First-principles data

crystal & symmetry & system & functional & result \\
\hline
2H-MoS$_{2}$ & - & Re–vacancy complex (ReMo–VS) & DFT-r2SCAN & lowest energy found relative to the nearest-neighbour configuration for defects 3.98 Å apart in charge state +1 0.08 eV; lowest energy found relative to the nearest-neighbour configuration for defects 4.61 Å apart in charge state +1 0.08 eV; lowest energy found relative to the nearest-neighbour configuration for defects 5.08 Å apart in charge state +1 0.07 eV \\
4H-SiC & P63mc & P on C's site next to a vacancy of C & DFT-r2SCAN & lowest energy found relative to the nearest-neighbour configuration for defects 4.35 Å apart in charge state +1 0.98 eV; lowest energy found relative to the nearest-neighbour configuration for defects 4.36 Å apart in charge state +1 1.04 eV \\